Computed values

Cs2PdI2Cl2 (Pmm2) / hybrid DFT (HSE06) / calculated minimum direct band gap 2.44 eV / calculated fundamental gap including spin–orbit effects 2.05 eV / calculated smallest same-k valence-to-conduction gap with SOC 2.30 eV
C14H18F2N6O6 (P-1) / hybrid DFT (HSE06) / calculated minimum direct band gap 4.61 eV / calculated fundamental gap including spin–orbit effects 4.57 eV